{"formula": "amorphous Sb23As7Ge7Te63", "xc": "r²SCAN+rVV10", "remark": "a learned potential made the glass; this method failed its lab check; its conductivities tend to be low", "Allen-Feldman thermal conductivity at 600 K [W/m·K]": 0.151}